First-principles data

SrCuAs (#194) | HSE06 + SOC | undoped electrical conductivity over relaxation time at 300 K: 0.00025 ×10¹⁸ per Ω m s | undoped electrical conductivity over relaxation time at 600 K: 0.070 ×10¹⁸ per Ω m s | undoped electrical conductivity over relaxation time at 900 K: 0.61 ×10¹⁸ per Ω m s